Compound & Symmetry & System & Functional & Remark & Result \\
\hline
KLaUS₄ & Imma & - & r2SCAN+rVV10 & - & theoretical energy band gap 0.65 eV \\
InUCl₆ & R-3 & - & r2SCAN+U & - & E above hull 186 meV/atom; theoretical density 3.59 g/cm³ \\
Ag₄Al₅ & P-1 & - & HSE06 & - & theoretical energy band gap 0.00 eV \\
Li₂TeO₄ (lithium tellurate) & P4₁22 & hole transport & HSE06 with spin–orbit coupling & The holes are so heavy that they may hop rather than move in bands, which the calculation assumes & peak thermoelectric power factor per relaxation time at 600 K 9.2 ×10¹⁰ W/(m K² s) \\
Co₃Mn₄O₁₄ & R3 & - & r2SCAN+U+rVV10 & - & E_form -1.35 eV/atom \\
YRuAl & P-62m & - & PET-OMAD-S (machine-learned potential) & - & lowest q = 0 optical phonon frequency ν_opt (minus sign if imaginary) 110.2 1/cm \\
AuSnGeTe₃ & P2₁/m & - & r2SCAN+rVV10 & - & average QTAIM charge of Au -0.26 e; average QTAIM charge of Sn 0.72 e; average QTAIM charge of Ge 0.43 e; average QTAIM charge of Te -0.29 e \\
Ba₃Ag₂Zn₃ & Cmcm & - & r²SCAN & - & absorptive part of the interband relative permittivity at 3 eV 3.8; absorptive part of the interband relative permittivity at 5 eV 3.2 \\
Mo₂GeB & P6₃/mmc & - & r²SCAN & - & shortest Mo–B distance 2.19 angstrom; shortest Mo–Ge distance 2.62 angstrom \\
MgCuGa5 & P4/mmm & - & r²SCAN & - & mean atoms-in-molecules (AIM) basin volume for Mg 6.0 Å3; mean atoms-in-molecules (AIM) basin volume for Cu 14.4 Å3; mean atoms-in-molecules (AIM) basin volume for Ga 19.8 Å3 \\
FeNb₃Se₆ & P6₃22 & - & r²SCAN & - & E_form -0.93 eV/atom \\
CaAl₂Se₄ & Cccm & hole transport & r2SCAN with spin–orbit coupling & - & peak thermoelectric power factor per relaxation time at 300 K 16 ×10¹⁰ W/(m K² s); peak thermoelectric power factor per relaxation time at 600 K 34 ×10¹⁰ W/(m K² s); peak thermoelectric power factor per relaxation time at 900 K 47 ×10¹⁰ W/(m K² s) \\
BaAg₂In₉ & P6/mmm & - & r²SCAN & - & absorptive part of the interband relative permittivity at 0.5 eV 114; absorptive part of the interband relative permittivity at 0.75 eV 82; absorptive part of the interband relative permittivity at 1 eV 68; absorptive part of the interband relative permittivity at 1.25 eV 52; absorptive part of the interband relative permittivity at 1.5 eV 36; absorptive part of the interband relative permittivity at 2 eV 19 \\
AgZr(BO₃)₂ & C2/c & - & HSE06 & - & theoretical smallest direct gap 1.87 eV \\
Ti₂Ru₃Ga & P-3m1 & (10-10) surface plane, 11.1 Å film & rev-vdW-DF2 & - & electronic density of states near the Fermi level (within about 0.2 eV) 0.476 states/eV per atom \\
Mg₄PdAl & I422 & - & PBEsol & - & electronic density of states near the Fermi level (within about 0.2 eV) 0.323 states/eV per atom \\